| Crystal | Symmetry | Method | Remark | Total magnetic moment per formula unit [μB] |
|---|---|---|---|---|
| V2CrIr9 | P4/mmm | DFT (r2SCAN) | - | 1.79 |
| CdGa10O16 | No. 160 | DFT (r2SCAN) | - | 0.00 |
| GeNb16V15O80 | No. 8 | DFT (r2SCAN) | the magnetic order is undecided | 0.75 |
| willemite-II Si3N4 | I-43d | DFT-PBEsol | - | 0.00 |
| AgHg2InTe4 | No. 121 | DFT (r2SCAN) | - | 0.00 |
| TaWO3F3 | No. 160 | DFT (r2SCAN) | - | 0.00 |
| Ba2InSe4 | P21/c | r2SCAN+rVV10 | - | 0.00 |
| V2Ru5P | No. 55 | DFT (r2SCAN) | - | 0.00 |
| SiZrCrN3 | No. 156 | DFT-PBE | - | 0.00 |
| Ca2MnBr6 | No. 148 | r2SCAN+rVV10 | another spin order may be lower | 5.00 |
| LiAlO2 | No. 15 | hybrid DFT (HSE06) | - | 0.00 |
| CaCoNiGe2 | No. 131 | HSE12 | another spin order may be lower | 1.69 |
| CaGa2P2 | No. 194 | DFT (r2SCAN) | - | 0.00 |
| Ti2O(PO4)2 | C2/m | DFT (r2SCAN) | - | 0.00 |
| CuZnNiO3 | P21/c | r2SCAN+U | - | 0.00 |
| HgBeSe2 | No. 122 | r2SCANh | - | 0.00 |
| La3HgN | No. 221 | DFT (r2SCAN) | - | 0.00 |
| Ni2PbSn2O8 | No. 166 | DFT (r2SCAN) | - | 0.00 |
| IrNi11 | P-62m | BEEF-vdW | - | 8.07 |
| Al2SnO4 | No. 40 | DFT (r2SCAN) | - | 0.00 |
| Ta2MoB4 | Immm | DFT (r2SCAN) | - | 0.00 |
| Ba5V4AgO15 | No. 166 | DFT (r2SCAN) | another spin order may be lower | 1.0 |
| Y4TeS3 | No. 194 | DFT (r2SCAN) | - | 0.00 |
| CoSn2 | No. 225 | DFT (r2SCAN) | - | 0.00 |